{"formula": "Ga2Se5", "sg": "I4/m", "xc": "r²SCAN+rVV10", "valence-band separation E_v1 − E_v2 [eV]": 0.16}
{"formula": "Li2BiIO6", "sg": "R-3", "xc": "DFT-r2SCAN", "valence-band separation E_v1 − E_v2 [eV]": 0.77}
{"formula": "cubic perovskite CsCdF3", "sg": "Pm-3m", "xc": "DFT-r2SCAN", "valence-band separation E_v1 − E_v2 [eV]": 0.00}
{"formula": "RbGeI3", "sg": "Pnma", "xc": "r²SCAN+rVV10", "valence-band separation E_v1 − E_v2 [eV]": 0.00}
{"formula": "Sb6O13", "sg": "Imm2", "xc": "DFT-r2SCAN", "valence-band separation E_v1 − E_v2 [eV]": 0.02}
{"formula": "Cs2Pt(CN)4Br2", "sg": "C2/c", "xc": "DFT-r2SCAN", "valence-band separation E_v1 − E_v2 [eV]": 0.00}
{"formula": "Ga2SiO4F2", "sg": "Pnma", "xc": "DFT-r2SCAN", "valence-band separation E_v1 − E_v2 [eV]": 0.00}
{"formula": "C7H5CdN3S2", "sg": "P21/c", "xc": "r²SCAN+rVV10", "valence-band separation E_v1 − E_v2 [eV]": 0.00}
{"formula": "Ba3As4", "sg": "Fdd2", "xc": "r²SCAN+rVV10", "valence-band separation E_v1 − E_v2 [eV]": 0.19}
{"formula": "RbNbCl6", "sg": "R-3", "xc": "r²SCAN+rVV10", "valence-band separation E_v1 − E_v2 [eV]": 0.00}
{"formula": "C15H18NOP", "sg": "P21", "xc": "r²SCAN+rVV10", "valence-band separation E_v1 − E_v2 [eV]": 0.08}
{"formula": "Rb3Pm2ScTe6", "sg": "C2/m", "xc": "r²SCAN+rVV10", "valence-band separation E_v1 − E_v2 [eV]": 0.00}